Simulation summary

- Gd2GeO5 (space group No. 14): r2SCAN (remark: the magnetic order is undecided) magnetic moment per formula unit 0.00 μB